Simulation summary

Calculations on GaCuTi2 in P4/mmm with r2SCAN yield a real part of the dielectric function at 633 nm of 2.0 and an ε2 at 633 nm of 16. With r2SCAN+rVV10, we obtain for Y9C4OI8 in Pmmn a first-neighbor distance r(Y–O) of 2.16 Å, a first-neighbor distance r(Y–C) of 2.47 Å and a first-neighbor distance r(Y–I) of 2.97 Å. Calculations on Nb3SeTe8 in C2/m with rVV10 yield a lowest q = 0 optical phonon frequency ν_opt (minus sign if imaginary) of -31.34 cm-1. Calculations on GaNb6As in Pm-3 with r2SCAN with the coupling to phonons yield a Sommerfeld constant γ from r2SCAN of 66.13 mJ/(mol K²). With r2SCAN, we obtain for Ba14Rh3Ag6 in P3m1 a ρλ product along the least favorable axis of 80.7 ×10⁻¹⁶ Ω m². With PET-MAD-S 1.6 (machine-learned potential), we obtain for ordered K0.5Na0.5AgSe in P-3m1 a bulk modulus B0 of 33 GPa. Calculations on RhSbTe4 in P2/m with r2SCAN+rVV10 yield a L* value of 84, a CIELAB a* of -1, a b* value of -1 and a CIELAB chroma of 1. With r2SCAN, we obtain for cobalt phosphoselenide (CoPSe) in P2_1/c a unit-cell edge length a of 5.785 Å, a lattice constant b of 5.572 Å, a cell length c of 5.730 Å, a density of 6.283 g/cm3, an average nearest-neighbour interatomic distance of 2.257 Å and a lattice angle β of the conventional cell of 104.9 °. When CoPSe (pyrite type, high-pressure modification, Pa-3) is measured, the density is 6.29 g/cm³ (298 K, X-ray density). With r2SCAN, we obtain for La3Ni8Zn in R3m an electronic DOS at the Fermi energy of 0.52 per eV per atom. With r2SCAN, we obtain for GdMnGe in Pnma an absorption cross section per unit volume of a small sphere in water from 400 to 700 nm of 14 μm²/μm³ and an absorption cross section per unit volume of a small sphere in water from 700 to 1350 nm of 5.0 μm²/μm³. Calculations on Pm-3m LaPb3(110) on F-43m SiC(110) with r2SCAN+rVV10 (remark: this method failed a lab check: work of separation) yield an interfacial work of separation of 1.72 J m⁻². With r2SCAN, we obtain for Ir3Co7 in Amm2 a ⟨V_Bader⟩(Co) of 10.3 Å3 and a ⟨V_Bader⟩(Ir) of 16.2 Å3.